Computed values

formula; space group; functional; remark; result
tetragonal Al7IrY2Ge4; P-421m; r2SCAN; -; "volume of the conventional unit cell 532.6 Å³; number of atoms in the cell 28"
Ba2LaMoO6; C2/m; r2SCAN+U; -; "volume of the conventional unit cell 319.8 Å³; number of formula units Z 2"
cubic Al5Tl3O12; Ia-3d; r2SCAN; -; "volume of the conventional unit cell 1754 Å³; number of atoms in the cell 160; volume per atom 10.96 Å³"
monoclinic AuAgLa4Si4; Cm; WC; -; "volume of the conventional unit cell 475.3 Å³; number of formula units Z 2"
monoclinic Ga4PSb2As; Pm; MACE-MPA-0 (machine-learned potential); -; "volume of the conventional unit cell 205.8 Å³; number of formula units Z 1"
monoclinic Ti3WSi2Ge2; Pm; SevenNet-0 (machine-learned potential); doubtful: it relaxed to a cell whose proportions differ from the given one's by over 8%; volume of the conventional unit cell (8 atoms) 127.1 Å³
orthorhombic RhSbAs; Pmn21; r2SCAN+rVV10; -; volume of the conventional unit cell (6 atoms) 117.9 Å³
PdP2; Pa-3; r2SCAN; -; volume of the conventional unit cell (Z = 4) 189.0 Å³
SnGeSe2; Cm; rVV10; -; volume of the conventional unit cell (16 atoms) 502.8 Å³
CdZnSSe; R3m; Stillinger-Weber (force field); -; "volume of the conventional unit cell (hexagonal axes) 565.9 Å³; number of atoms in the cell 24; volume per atom 23.58 Å³"
triclinic GaAl3O4; P1; SCAN+rVV10; -; "volume of the conventional unit cell (8 atoms) 117.3 Å³; volume per atom 14.66 Å³"
AlTaN2O; C2/m; MACE-MPA-0 (machine-learned potential); -; "volume of the conventional unit cell 240.5 Å³; number of atoms in the cell 20"